Formula, Symmetry, Theory, Mean interatomic distance between gallium and its 6 nearest neighbouring atoms [Å]
Th3Rh3Al2Ga intermetallic, No. 38, DFT (r2SCAN), 2.799